Simulation summary

r2SCAN meta-GGA gives tetragonal Al₅Mn₂Ti in I4/mmm a saturation magnetization of 0.56 T and a Fermi-level spin polarization of -48 %.